Computed values

formula & space group & case & method & theoretical band gap E$_{g}$ [eV] & experiment \\
\hline
barium arsenide (Ba$_{3}$As$_{2}$) & R$\bar{3}$c & - & HSE06 & 1.31 & - \\
Hg$_{2}$Zn$_{2}$OF$_{6}$ & Fd$\bar{3}$m & - & HSE06 & 2.57 & - \\
Ba$_{3}$In$_{2}$Sn$_{2}$ & Immm & - & HSE06 & 0.00 & - \\
K3Sr2BiO6 & C2/m & - & HSE06 & 3.10 & - \\
C18H16Cl2N2O10 & P-1 & - & HSE06 & 2.81 & - \\
CaCuF$_{6}$ & C2/m & - & HSE06 & 1.87 & - \\
TlAg$_{6}$O$_{8}$(NO$_{3}$) & Fmm2 & - & r2SCAN & 0.00 & - \\
Fr2SeCl4 & I4/mmm & - & HSE06 & 3.47 & - \\
TiIrRhIn & I-4m2 & - & r2SCAN & 0.00 & - \\
α-diniobium carbide & Pnma & (010) slab, 9.2 Å thick layer & HSE06 & 0.00 & bulk NbC0.5 (alloy, orthorhombic): band gap 0 eV (a metal, no gap) \\
molybdenum mononitride (MoN) & P6$_{3}$/mmc & -1.2% isotropic strain within the (10$\bar{1}$0) plane & r2SCAN & 0.00 & unstrained MoN (hexagonal, ordered, P63mc): band gap 0 eV (a metal, no gap) \\
CaZrHf$_{2}$O$_{7}$ & C2 & +2% isotropic strain within the (001) plane & HSE06 & 5.99 & - \\
PbGa$_{2}$PaBr$_{8}$ & P2/m & - & HSE06 & 2.92 & - \\
Pd$_{15}$Bi$_{4}$Sb & P4/mmm & - & r2SCAN & 0.00 & - \\
Zr2TiNi & P4/mmm & - & r2SCAN & 0.00 & - \\
Pt$_{2}$In$_{3}$Ga & Pn$\bar{3}$m & - & LDA & 0.00 & - \\
CaPtCu$_{2}$ & R3m & with the lattice vectors of CaNiCu$_{2}$ & HSE06 & 0.00 & - \\
zinc silicate phase II & - & at a pressure of 9 GPa & SCAN+rVV10 & 3.60 & Zn2SiO4 (willemite, R-3) at ambient pressure: band gap 5.4 eV \\
magnesium antimonide (Mg$_{3}$Sb$_{2}$) & P$\bar{3}$m1 & geometry from r2SCAN plus rVV10 nonlocal correlation & QSGW & 1.09 & band gap 0.82 eV (α, 298 K) \\
BaHfSe$_{3}$ & R$\bar{3}$c & - & HSE06 & 1.48 & - \\
C$_{6}$H$_{12}$CaO$_{14}$P$_{2}$ & P$\bar{1}$ & - & HSE06 & 4.73 & - \\
CrSbS$_{4}$ & C2/m & - & HSE06 & 0.87 & - \\
Ba$_{2}$HfO$_{4}$ & I4/mmm & - & r2SCANh & 4.62 & - \\
CeAg2UO2Se2 & P4mm & - & HSE06 & 0.00 & - \\